Compound, Symmetry, Theory, Result
Ba2Ge4PdPt3, P-4m2, r2SCAN, unscreened Drude plasma frequency ħω_p 4.18 eV; minimum Drude plasma frequency over polarization directions 2.65 eV; lowest plasmon energy 12.55 eV; negative of the ratio of the real to the imaginary part of the permittivity at 633 nm 0.84; solar absorptance of an opaque sample 39 %; VLT (10 nm film) 41 %
LaPd5Sn2, Immm, r2SCAN, unscreened Drude plasma frequency ħω_p 4.11 eV; minimum Drude plasma frequency over polarization directions 3.40 eV; lowest plasmon energy 11.54 eV; solar absorptance of an opaque sample 44 %; VLT (10 nm film) 30 %; width of the photon-energy range with hyperbolic dispersion 0.00 eV
Ni3Sn2Sr, C2/m, r2SCAN, unscreened Drude plasma frequency ħω_p 3.40 eV; minimum Drude plasma frequency over polarization directions 2.09 eV; lowest plasmon energy 12.55 eV; negative of the ratio of the real to the imaginary part of the permittivity at 633 nm 0.32; solar absorptance of an opaque sample 43 %; VLT (10 nm film) 43 %
Ga2InNi5, I4/mmm, r2SCAN, unscreened Drude plasma frequency ħω_p 5.01 eV; minimum Drude plasma frequency over polarization directions 4.57 eV; lowest plasmon energy 14.93 eV; negative of the ratio of the real to the imaginary part of the permittivity at 633 nm 0.53; solar absorptance of an opaque sample 39 %; VLT (10 nm film) 38 %
IrRu3, Pmmn, r2SCAN, unscreened Drude plasma frequency ħω_p 8.26 eV; minimum Drude plasma frequency over polarization directions 8.01 eV; lowest plasmon energy 10.49 eV; solar absorptance of an opaque sample 28 %; VLT (10 nm film) 6 %; width of the photon-energy range with hyperbolic dispersion 0.00 eV
GaPt2SiSr, P4/nmm, r2SCAN, unscreened Drude plasma frequency ħω_p 4.79 eV; minimum Drude plasma frequency over polarization directions 3.65 eV; lowest plasmon energy 14.41 eV; negative of the ratio of the real to the imaginary part of the permittivity at 633 nm 0.81; solar absorptance of an opaque sample 33 %; VLT (10 nm film) 38 %
Bi5La2Sn, Cmmm, r2SCAN+rVV10, unscreened Drude plasma frequency ħω_p 5.83 eV; minimum Drude plasma frequency over polarization directions 5.72 eV; lowest plasmon energy 13.42 eV; negative of the ratio of the real to the imaginary part of the permittivity at 633 nm 0.58; solar absorptance of an opaque sample 28 %; VLT (10 nm film) 20 %
BaBiIn2, Cmcm, r2SCAN+rVV10, unscreened Drude plasma frequency ħω_p 4.57 eV; minimum Drude plasma frequency over polarization directions 3.50 eV; lowest plasmon energy 10.24 eV; solar absorptance of an opaque sample 44 %; VLT (10 nm film) 26 %; width of the photon-energy range with hyperbolic dispersion 0.00 eV